Simulation summary

| crystal | symmetry | system | method | result |
|---|---|---|---|---|
| NbZrTe₄ | P3̄m1, no. 164 | neutral antisite tellurium on the niobium sublattice, 24-atom supercell | DFT-r2SCAN | density of states within about 0.4 eV of the Fermi energy 0.478 states/eV per atom |
| Ga₂CuAuLa | Cmme, no. 67 | substitutional zinc on the gold site, 1 out of 6 | MS-B86bl | density of states within about 0.4 eV of the Fermi energy 0.512 states/eV per atom |
| Sn₂Zn₃Pt₂ | P6₃/mmc, no. 194 | substitutional indium on the zinc site (9-fold site), 1 out of 18 | DFT-r2SCAN | density of states within about 0.4 eV of the Fermi energy 0.254 states/eV per atom |
| GaInBa₆O₁₀ | I4̄2m, no. 121 | ε_biax = +3% in the (001) plane | DFT-r2SCAN | density of states within about 0.4 eV of the Fermi energy 1.131 states/eV per atom; E_strained − E_unstrained 9.830 meV per atom; mean biaxial stress (tension positive) 2.717 GPa |
| Zn₄AgInLa₆ | I4/mmm, no. 139 | uniaxial strain ∥ [001]: +1.2% | DFT-HSE06 | density of states within about 0.4 eV of the Fermi energy 0.809 states/eV per atom |
| Pt2Si3 | P-4c2 | - | DFT-HSE06 | density of states within about 0.4 eV of the Fermi energy 0.254 states/eV per atom |
| Al₇Cu₅Zr | C2, no. 5 | - | OFR2 | density of states within about 0.4 eV of the Fermi energy 0.260 states/eV per atom |
| In₂AuCuPt₄ | P4/mmm, no. 123 | 1/1 superlattice | DFT (LDA) | density of states within about 0.4 eV of the Fermi energy 0.279 states/eV per atom |
| Al₄NAs₃ | C2, no. 5 | neutral arsenic-site vacancy (site 1 of 2), 48-atom supercell | BEEF-vdW | density of states within about 0.4 eV of the Fermi energy 0.083 states/eV per atom |
| Mo3Si4 | I4/mmm | neutral Si-on-Mo antisite (14-fold site), 35-atom cell | DFT-HSE06 | density of states within about 0.4 eV of the Fermi energy 0.200 states/eV per atom |
| MoW₇Nb₂Ta₂ | P3m1, no. 156 | neutral niobium-site vacancy (14-fold site), 36-atom supercell | DFT-HSE06 | density of states within about 0.4 eV of the Fermi energy 0.435 states/eV per atom |
| CaAuGa | Pnma | - | DFT-r2SCAN | density of states within about 0.4 eV of the Fermi energy 0.455 states/eV per atom |